Calculated properties

compound; space group; method; remark; energy of mixing from GaN and GaP in the P63mc structure [meV/atom]
Ga4P3N; P6_3mc; DFT (LDA); doubtful: it includes the strain energy of another functional's geometry; 108.1